Simulation summary

Ca2SnO4 [Imma, no. 74], Ca-on-Sn antisite
functional: r²SCAN with HSE06 band edges
remark: further charges may be stable
zero phonon line (electron capture at charge -1): 2.00 eV
relaxation energy (electron capture at charge -1): 0.97 eV
mean phonon energy (electron capture at charge -1): 49 meV
lower bound on the Huang Rhys factor (electron capture at charge -1): 19.9
classical barrier to nonradiative capture (electron capture at charge -1): 0.27 eV
emission peak if radiative (electron capture at charge -1): 1.03 eV